Computed values

Q: What does RPBE give for Mo3Si4 in I4/mmm, No. 139 (remark: −0.48 eV on another face)?
A: The ΔE_ads(CO) at the RPBE level is -1.558 eV.